Calculated properties

Compound & Space group & Method & Result \\
\hline
Ti6Mn5Ru & Immm & DFT-r2SCAN & ΔE_f -0.24 eV per atom \\
LaZn2P2 & I4/mmm & PET-OMat-S (machine-learned potential) & VRH shear modulus G 33.78 GPa; Young's modulus (Voigt–Reuss–Hill average) 88.70 GPa; stiffness matrix element C11 151.3 GPa; stiffness matrix element C12 58.35 GPa; stiffness matrix element C13 39.60 GPa; stiffness matrix element C33 137.4 GPa \\